Co<sub>3</sub>Ni (P4/mmm) by PBEsol+DMFT => linear specific heat coefficient γ 145.20 mJ/(mol K²)